Computed values

With PET-MAD-S 1.6 (machine-learned potential), we obtain for BaSrCa2Zn2N4 (space group Amm2) a volume of the unit cell of 372.4 Å³, a number of formula units Z of 2 and a volume per atom of 18.62 Å³. Calculations on TiNb2Ru2N5 (space group P3m1) with DFT-PBEsol yield a unit cell volume of 101.5 Å³ and a number of atoms in the cell of 10.